We ran EAM (force field) on L12 AlCu3 and found that its energy of mixing from Cu and Al in the Fm-3m structure is -236.5 meV/atom.

We ran DFT-PBE on AlCu (P4/mmm) (remark: doubtful: it includes the strain energy of another functional's geometry) and found that its energy of mixing from Cu and Al in the Fm-3m structure is -154.6 meV/atom.